DFT results

Cu3 O12 Sr1 Zr4 (space group Im3̄)
functional: HSE06
computed band gap: 3.70 eV

As2 Au1 Ba2 Cu1 (space group Amm2)
functional: HSEsol
computed band gap: 0.00 eV

As₂Te₂.₆₆₇Se₀.₃₃₃ (space group C2/m), randomly mixed alloy
functional: HSE06
computed band gap: 0.78 eV

SrLaAg2Ge2 (space group P-3m1)
functional: LDA
computed band gap: 0.00 eV